First-principles data

compound, space group, method, result
tetragonal As2 Zn3, P4₂/nmc, r²SCAN+rVV10, volume of the unit cell (10 atoms) 198.3 Å³
2H-LiNbS₂, -, PET-OMAD-S (machine-learned potential), cell volume 123.0 Å³; number of formula units Z 2
Ta4Ru, I4/m, mBEEF, unit-cell volume (10 atoms) 164.2 Å³; volume per atom 16.42 Å³
BeCd2ZnSe4, Pm, DFT (PBE), unit cell volume (8 atoms) 197.8 Å³